First-principles data

r2SCAN meta-GGA run on monoclinic MgPt2Si2 (C2/m, monoclinic), neutral platinum on the magnesium site (Pt(Mg)), 30-site supercell finished: mean outward displacement of first-shell atoms from the defect site = 0.001 angstrom, maximum host-atom displacement = 0.125 angstrom
r2SCAN meta-GGA run on tetragonal Au5InMn (P4/mmm, tetragonal), neutral indium monovacancy (V(In)), 28-site supercell finished: mean outward displacement of first-shell atoms from the defect site = -0.041 angstrom, maximum host-atom displacement = 0.041 angstrom
r2SCAN meta-GGA run on Sr2TiPd3As4 (P-4m2), neutral Ti-on-Pd antisite (5-fold site), 40-atom cell finished: mean outward displacement of first-shell atoms from the defect site = 0.022 angstrom, maximum host-atom displacement = 0.112 angstrom
r²SCAN+D3(BJ) run on TaSn3S4Se4 (P2/m), neutral S vacancy (next to 3 Sn), 24-atom cell finished: mean outward displacement of first-shell atoms from the defect site = 0.014 angstrom, maximum host-atom displacement = 0.377 angstrom
HSE06 hybrid DFT run on monoclinic BaN4WZr (P21/m, monoclinic), neutral tungsten on the zirconium site (W(Zr)), 28-site supercell finished: mean outward displacement of first-shell atoms from the defect site = -0.112 angstrom, maximum host-atom displacement = 0.246 angstrom
r2SCAN meta-GGA run on trigonal Al3Cu2PtZr3 (P31m, trigonal), neutral zirconium monovacancy (V(Zr)), 27-site supercell finished: mean outward displacement of first-shell atoms from the defect site = -0.001 angstrom, maximum host-atom displacement = 0.053 angstrom
r2SCAN meta-GGA run on CaRu2C2 (I4/mmm), neutral Ca vacancy, 25-atom cell finished: mean outward displacement of first-shell atoms from the defect site = 0.025 angstrom, maximum host-atom displacement = 0.288 angstrom
r2SCAN meta-GGA run on IrPt3 (Pm-3m), neutral Ir-on-Pt antisite, 32-atom cell finished: mean outward displacement of first-shell atoms from the defect site = -0.021 angstrom, maximum host-atom displacement = 0.029 angstrom
r2SCAN meta-GGA run on tetragonal FeNiPd (I4mm, tetragonal), neutral iron monovacancy (V(Fe)), 27-site supercell finished: mean outward displacement of first-shell atoms from the defect site = -0.043 angstrom, maximum host-atom displacement = 0.115 angstrom
r2SCAN meta-GGA run on rhombohedral Hf3N5TiV (R3m, rhombohedral), neutral vanadium monovacancy (v(V)), 40-site supercell finished: mean outward displacement of first-shell atoms from the defect site = 0.061 angstrom, maximum host-atom displacement = 0.101 angstrom
r2SCAN meta-GGA run on HfNi9Si2 (P4/mmm), neutral Hf vacancy, 48-atom cell finished: mean outward displacement of first-shell atoms from the defect site = -0.082 angstrom, maximum host-atom displacement = 0.158 angstrom
r2SCAN meta-GGA run on monoclinic GaIn3Sb4 (C2, monoclinic), neutral indium monovacancy (V(In)) (site 2 of 2), 24-site supercell finished: mean outward displacement of first-shell atoms from the defect site = -0.080 angstrom, maximum host-atom displacement = 0.801 angstrom
r2SCAN meta-GGA run on monoclinic CGe5Si5Sn (Cm, monoclinic), neutral germanium on the silicon site (Ge(Si)) (site 5 of 5), 36-site supercell finished: mean outward displacement of first-shell atoms from the defect site = 0.059 angstrom, maximum host-atom displacement = 0.059 angstrom
r2SCAN meta-GGA run on trigonal FeMnSi (P3m1, trigonal), neutral silicon on the manganese site (Si(Mn)) (14-fold site), 36-site supercell (remark: not the ground state; doubtful) finished: mean outward displacement of first-shell atoms from the defect site = -0.006 angstrom, maximum host-atom displacement = 0.060 angstrom
r2SCAN meta-GGA run on CdHgZn2Se4 (Pm), neutral Se vacancy (next to 1 Cd, 2 Hg and 1 Zn), 32-atom cell finished: mean outward displacement of first-shell atoms from the defect site = -0.347 angstrom, maximum host-atom displacement = 0.836 angstrom
rVV10 run on triclinic As2SSe2 (P-1, triclinic), neutral sulfur on the arsenic site (S(As)) (next to 3 Se), 50-site supercell finished: mean outward displacement of first-shell atoms from the defect site = -0.150 angstrom, maximum host-atom displacement = 2.146 angstrom
GGA-PBEsol run on orthorhombic Ag14AlMg (Amm2, orthorhombic), neutral silver monovacancy (V(Ag)) (site 2 of 7), 32-site supercell finished: mean outward displacement of first-shell atoms from the defect site = -0.032 angstrom, maximum host-atom displacement = 0.051 angstrom
r2SCAN meta-GGA run on rhombohedral AgAlAu4Zn2 (R-3m, rhombohedral), neutral aluminum on the silver site (Al(Ag)), 32-site supercell finished: mean outward displacement of first-shell atoms from the defect site = -0.031 angstrom, maximum host-atom displacement = 0.133 angstrom
r2SCAN meta-GGA run on orthorhombic GeSi5Sn4 (Imm2, orthorhombic), neutral tin on the silicon site (Sn(Si)) (site 5 of 5), 30-site supercell finished: mean outward displacement of first-shell atoms from the defect site = 0.168 angstrom, maximum host-atom displacement = 0.181 angstrom
r2SCAN meta-GGA run on hexagonal Al3As2Sb (P63mc, hexagonal), neutral antimony monovacancy (V(Sb)), 48-site supercell finished: mean outward displacement of first-shell atoms from the defect site = -0.190 angstrom, maximum host-atom displacement = 0.458 angstrom
r2SCAN meta-GGA run on orthorhombic Br5CsSn2 (Fmmm, orthorhombic), neutral tin monovacancy (V(Sn)), 32-site supercell finished: mean outward displacement of first-shell atoms from the defect site = 0.086 angstrom, maximum host-atom displacement = 1.076 angstrom
r²SCAN+rVV10 run on hexagonal MoTe2 (P-6m2, hexagonal), neutral molybdenum monovacancy (V(Mo)) (site 2 of 3), 48-site supercell finished: mean outward displacement of first-shell atoms from the defect site = -0.070 angstrom, maximum host-atom displacement = 0.099 angstrom